CHGNet 0.3.0 (machine-learned potential) gives PbZrO3 (Amm2) a volume of the conventional unit cell (Z = 2) of 153.1 Å³. r2SCAN+rVV10 predicts that Ag2CdSnSe3S (Pc) has a volume of the unit cell of 425.1 Å³ and a number of formula units Z of 2. r2SCAN predicts that D022 TaPt3 (I4/mmm) has a cell volume (8 atoms) of 124.7 Å³ and a volume per atom of 15.59 Å³. PBEsol gives TiTe (Fm-3m) (remark: not the ground state; doubtful) a unit-cell volume (Z = 4) of 173.2 Å³ and a volume per atom of 21.64 Å³. PBE predicts that spinel CdIn2O4 (Fd-3m) has a cell volume V (Z = 8) of 822.6 Å³ and a volume per atom of 14.69 Å³. r2SCAN predicts that A-type Pr2O3 (P-3m1) has a unit cell volume of 79.60 Å³ and a number of formula units Z of 1. LDA predicts that sodium aluminum selenide (NaAlSe2) (C2/c) has a unit cell volume of 369.2 Å³ and a number of formula units Z of 4. r2SCAN gives VIr5 intermetallic (Cmmm) a cell volume V (12 atoms) of 167.4 Å³. r2SCAN predicts that Ti8Co7Ir intermetallic (I4/mmm) has a unit cell volume of 434.5 Å³ and a number of atoms in the cell of 32. r2SCAN+rVV10 gives rubidium tin telluride (Rb2Sn2Te3) (C2/c) a unit cell volume of 1100 Å³ and a number of atoms in the cell of 28. r2SCAN+rVV10 predicts that YAu4P2F (Cmmm) has a unit-cell volume (Z = 2) of 306.9 Å³ and a volume per atom of 19.18 Å³. PBE gives Ti5CN4 (Immm) a unit cell volume of 193.8 Å³ and a number of atoms in the cell of 20.